DFT results

- MgAuZn2 (#139): PBEsol lowest zone-center optical phonon frequency (negative if imaginary) 108.6 cm^-1, phonon-limited basal-plane resistivity at 300 K 5.486 micro-ohm cm, phonon-limited electrical resistivity ρc at 300 K 10.77 micro-ohm cm, electron-phonon mass enhancement parameter λ 0.257, mean free path of electrons at 300 K 20.57 nm
- Tm5Ru2O12 (#12): r²SCAN shifted to the HSE06 gap n(0) 2.25, electronic dielectric constant 5.08, n(589 nm) 2.45, long-wavelength refractive-index anisotropy 0.250, refractive-index anisotropy at 589 nm 0.502, direct absorption onset at α = 1 μm⁻¹ 2.47 eV
- BeGaAlSe4 (#82): PBEsol lowest zone-center optical phonon frequency (negative if imaginary) 90.89 cm^-1, direction-averaged optical dielectric constant 7.127, direction-averaged n(0) 2.670, ne − no 0.008
- ordered Mg2Si0.25Ge0.75 (#221), Sb_Ge, 1 out of 6: BEEF-vdW substitutional energy 0.24 eV
- Ca2Ni2Cu (#71): r2SCAN bandwidth of hyperbolic dispersion 0.00 eV, chroma C* 1, L* 76, redness (a*) 1, yellowness (b*) -1, minimum plasma frequency over polarization directions 3.41 eV
- Ti3Pd4Al2 (#12): r2SCAN mean Bader effective charge QB of Ti 1.26 e, mean Bader effective charge QB of Pd -1.52 e, mean Bader effective charge QB of Al 1.16 e
- Pnma PtSi(101) on I4/mcm TiSb2(101): r²SCAN+rVV10 work per unit area to separate the interface into two free surfaces 2.04 J/m², shortest interatomic distance across the interface 2.54 Å, work function of PtSi minus that of TiSb2 0.75 eV
- Ca8Cr3RhV4O24 (P-1): r²SCAN+U (remark: the magnetic order is undecided) highest magnetic moment on any atom 2.30 Bohr magnetons, net magnetization 0.08 T, energetic preference for ferromagnetism over the lowest-lying alternative ordering -23 meV per magnetic atom
- Mn2Ga5 (#127), at a pressure of 6 GPa: PBEsol ΔV/V0 -4.391 %
- NiGe2SiO7 (#1), temperature: 300: r²SCAN+U four-phonon contribution to the total scattering rate of heat-carrying phonons at 300 K (BTE, r2SCAN+U) 3.3 %, thermal-conductivity-weighted median phonon mean free path Λ50 at 300 K (Boltzmann transport, r2SCAN with Hubbard U) 56.8 nm
- La4O4S3 (Amm2): r2SCAN highest electromechanical coupling k² in the thickness-shear mode 7.5 %, maximum effective transverse piezoelectric stress constant of a clamped thin film 0.74 C/m², maximum thin-film energy harvesting figure of merit 3.1 GPa
- C14H8ClCuN5O4 (#9): r²SCAN+rVV10 V/N 10.7 Å³ per atom
- (001)-oriented BaCoS2 surface (#2), terminated by BaCoS2 over BaCoS2, pattern: 2 of 2 that end so, from the bulk band edges: r2SCAN surface electron affinity χ 3.74 eV
- BaZn2Ti2O7 (#44): HSE06 electronic dielectric constant 4.22, refractive index 2.06, birefringence magnitude 0.158, normal-incidence reflectivity from ε∞ 0.119, electronic polarizability 18.7 Å³ per formula unit
- C16H30N2NiO10 (#2): r²SCAN+rVV10 electron density-of-states effective mass 15 m_e, NC (300 K) 1.4e+21 cm^-3, gap to the next-higher conduction band in the same spin channel 0.23 eV, energy separation to the opposite-spin conduction band minimum 0.49 eV, valence-band hole effective mass 7.4 m_e, mh* (DOS) 5.1 m_e
- C20H40Cl2CoN8O6 (#2): r²SCAN+rVV10 width of the fully spin-polarized energy window below the VBM 0.24 eV, opposite-spin conduction band edge above the CBM 1.77 eV
- Cmce Ga(111) on F-43m ZnTe(110): r²SCAN+rVV10 shortest interatomic distance across the interface 2.48 Å, interface dipole (ID) -0.352 eV
- La2Sb (#139), (001) in-plane biaxial strain of +3.6%, no out-of-plane cell relaxation: r2SCAN D(E) averaged from about 0.2 eV below to about 0.2 eV above EF 1.321 states/eV per atom, elastic strain energy 29.77 meV atom⁻¹, direction-averaged in-plane stress σip (positive for tension) 3.674 GPa
- 3C-SiC(100)–Ni4B3 interface: r2SCAN specific interface energy γi 1.41 J/m²
- Hf4N3 (R3m): r2SCAN V/N 13.2 Å³ per atom
- C14H14O6 (P-1): r²SCAN+rVV10 effective mass of electrons at an angle of 14° to the normal of the (100) plane 16 m_e
- Hf2Ta3MoC6 (#164): PBEsol lowest zone-center optical phonon frequency (negative if imaginary) 80.44 cm^-1
- Ca2CuFeO3S (#129): r2SCAN E_hull 15 meV atom⁻¹, cohesive energy per atom 5.14 eV/atom, density ρ 4.30 g/cm^3
- Mg14ZnSb (Amm2): r2SCAN Vzz(Zn) 3.31 ×10²¹ V/m², asymmetry parameter of the electric field gradient at Zn 0.24, unsigned quadrupole coupling constant (QCC) of Zn 9.75 MHz, highest Zn NQR frequency 2.89 MHz, Vzz(Sb) 3.16 ×10²¹ V/m², asymmetry parameter of the electric field gradient at Sb 0.49
- YbAuSb (P63mc): r2SCAN average atomic basin volume of ytterbium from Bader analysis 16.9 Å3, average atomic basin volume of gold from Bader analysis 26.6 Å3, average atomic basin volume of antimony from Bader analysis 28.8 Å3
- Pt2TiGe (#44): r2SCAN magnetic moment per atom 0.00 μB per atom
- KAg2PO3S (#8): PBEsol direction-averaged optical dielectric constant 4.848, direction-averaged n(0) 2.202
- YSc2Sn (#63): r2SCAN Y 4d PDOS at EF (states/eV/Y atom) 0.97, Sc 3d PDOS at EF (states/eV/Sc atom) 0.65, Sn 5s PDOS at EF (states/eV/Sn atom) 0.007, Sn 5p PDOS at EF (states/eV/Sn atom) 0.11
- LaGaAl3 (#107): r2SCAN ε2^inter(0.5 eV) 44, ε2^inter(0.75 eV) 42, ε2^inter(1 eV) 40, ε2^inter(1.25 eV) 40, ε2^inter(1.5 eV) 31, ε2^inter(2 eV) 24
- ilmenite-type ZnTiO3 (#148), +2% equibiaxial strain in (0001): PBEsol (remark: doubtful) hole effective mass (harmonic mean over directions) 1.519 m_e
- RhIrGa2 (#225): r2SCAN spectral reflectance R(λ) at 450 nm 47 %, spectral reflectance R(λ) at 550 nm 46 %, spectral reflectance R(λ) at 633 nm 47 %, spectral reflectance R(λ) at 650 nm 48 %
- Ta6Nb5W (Immm): r2SCAN Fermi-level density of states g(EF) in the presence of SOC 1.25 per eV per atom, binding energy per atom relative to free atoms (SOC included) 7.05 eV/atom